Simulation summary

According to PBEsol+D3(BJ), Cd3HgTe4 in R3m has a unit-cell volume (hexagonal axes, 24 atoms) of 800.2 Å³ and a volume per atom of 33.34 Å³.
At the r2SCAN+rVV10 level, Al5Nb3O12 in P6_3/mmc, No. 194 shows a unit-cell volume (40 atoms) of 392.4 Å³.
At the MACE-MPA-0 (machine-learned potential) level, ZrCo2Ga Heusler alloy shows a unit-cell volume of 221.8 Å³ and a number of formula units Z of 4.
At the SevenNet-l3i5 (machine-learned potential) level, RbCd4P3 in C2/m, No. 12 shows a unit-cell volume (Z = 2) of 420.0 Å³.
At the r2SCAN level, YAg7Al6O14 in R-3 shows a unit-cell volume (hexagonal axes, 84 atoms) of 979.4 Å³ and a volume per atom of 11.66 Å³.
At the PET-MAD-S 1.6 (machine-learned potential) level, Ag2CdGeS4 in I-4, No. 82 shows a unit-cell volume of 368.8 Å³ and a number of formula units Z of 2.
At the r2SCAN level, NaU3O8 in P-62m, No. 189 shows a unit-cell volume (12 atoms) of 173.3 Å³.
At the vdW-DF3-opt2 level, Ga2Te2Se in I41md shows a unit-cell volume (Z = 4) of 681.0 Å³.
At the r2SCAN level, SrPtGe3 in I4mm, No. 107 shows a unit-cell volume of 206.1 Å³ and a number of atoms in the cell of 10.
At the HSE06 level, CoCrSb in Pnma, No. 62 (remark: doubtful: it relaxed to a cell whose proportions differ from the given one's by over 8%) shows a unit-cell volume of 213.7 Å³, a number of formula units Z of 4 and a volume per atom of 17.81 Å³.
At the PBEsol level, zincblende aluminium nitride shows a unit-cell volume of 84.02 Å³ and a number of formula units Z of 4.
According to PET-MAD-S 1.6 (machine-learned potential), LaInS2 in R-3m, No. 166 has a unit-cell volume (hexagonal axes, 12 atoms) of 349.1 Å³ and a volume per atom of 29.10 Å³.